Computed values

Compound & Symmetry & Functional & Total magnetic moment [μB per formula unit] \\
\hline
Al8 As7 P1 & F$\bar{4}$3m & r²SCAN+rVV10 & 0.00 \\
Na1 O8 Os2 Rb1 & C2/m & r2SCAN & 0.00 \\